| compound | symmetry | method | incompressibility [GPa] |
|---|---|---|---|
| RhSn$_{8}$Ge$_{15}$O$_{48}$ | P1 | r²SCAN | 71 |
| half-Heusler VCoSn | F-43m | PET-OMAD-S (machine-learned potential) | 159 |
| ordered BaTe$_{0.5}$S$_{0.5}$ | R-3m | r2SCAN+rVV10 | 38 |
| wurtzite-derived Zn$_{3}$WN$_{4}$ | - | r²SCAN | 162 |
| Cs$_{3}$ZnI$_{5}$ | Pnma | r2SCAN+rVV10 | 12 |
| alpha-Y$_{2}$NCl$_{3}$ | - | r²SCAN | 65 |
| Y4SeS3 | P63/mmc | r²SCAN | 94 |
| Li$_{4}$PtGaO$_{6}$ | C2 | r²SCAN | 114 |